DFT results

Task: estimate the r2SCAN meta-GGA result for RbNbBr6 in No. 82 (temperature: 600, doping: 21).
Answer: inertial (conductivity) effective mass at 10²¹ electrons/cm³ and 600 K 3.53 mₑ, n-type Fermi surface complexity factor N_v*K* (10²¹ cm⁻³, 600 K) 1.1, maximum n-type power factor along the best axis at 600 K (τ = 10 fs) 26.2 μW/(cm K²), m*_cond (p = 10²¹ cm⁻³, T = 600 K) 3.75 mₑ, Fermi surface complexity factor at a hole concentration of 10²¹ cm⁻³ and 600 K 1.1 and (S²σ)_max for hole doping along the highest-PF axis (CRTA, τ = 10 fs, T = 600 K) 29.5 μW/(cm K²)